orthorhombic EuB2O3F2 in No. 31 by DFT (r2SCAN) => unit cell volume (16 atoms) 176.2 Å³
tetragonal Pt4Cu in No. 139 by PET-OMat-S (machine-learned potential) => volume of the unit cell 148.7 Å³, number of formula units Z 2
orthorhombic La2CuAg2 in No. 38 by DFT (r2SCAN) => unit cell volume (Z = 2) 246.5 Å³, volume per atom 24.65 Å³
monoclinic Na2NiMnO4 in No. 10 by r2SCAN+U => unit cell volume (Z = 1) 80.40 Å³, volume per atom 10.05 Å³
Cu2Ga in I4/mmm by DFT (r2SCAN) => unit cell volume 75.00 Å³, number of formula units Z 2
monoclinic Sr2ZnSiS5 in No. 14 by DFT (r2SCAN) => cell volume V 853.9 Å³, number of formula units Z 4, volume per atom 23.72 Å³
monoclinic CuBeGaSe3 in No. 4 by r2SCAN+rVV10 => volume of the unit cell (Z = 2) 239.6 Å³
triclinic MgMn5O9F in No. 1 by r2SCAN+U => unit cell volume 185.6 Å³, number of formula units Z 1, volume per atom 11.60 Å³